HSE06 predicts that LaPdIn2Si (Imm2) has a lowest optical phonon at the zone centre (negative if imaginary) of 38.89 cm⁻¹.
PBEsol gives Rh2Ni2Mg3In (Fmmm) a lowest optical phonon at the zone centre (negative if imaginary) of 68.92 cm⁻¹.
PBEsol gives Hf3Rh6Zn2Ga (Immm) (at 15 GPa) a lowest optical phonon at the zone centre (negative if imaginary) of 88.73 cm⁻¹.
PBEsol gives CaScTeSe (R3m) a lowest optical phonon at the zone centre (negative if imaginary) of 123.5 cm⁻¹, a resistivity from phonons at 300 K (in the basal plane) of 33.89 μΩ cm, a resistivity from phonons at 300 K (along c) of 55.95 μΩ cm, an electron-phonon coupling constant λ of 0.372 and an electrons' mean free path at 300 K of 5.118 nm.